Computed values

trigonal Zn₃Se₂Te [P3̄m1] was studied in DFT-PBE, where its conventional cell volume (Z = 1) equals 124.7 Å³.
alpha-TeO₂ [P4₁2₁2] was studied in r2SCAN+D3(BJ), where its conventional cell volume (12 atoms) equals 174.3 Å³.
Within PBE+D3, pyrite-type SnO₂ [Pa3̄] is found to have a conventional cell volume (12 atoms) of 140.2 Å³.
Within DFT (LDA), monoclinic AuAgTe₂ [C2/m] is found to have a conventional cell volume of 194.8 Å³, a number of formula units Z of 2 and a volume per atom of 24.36 Å³.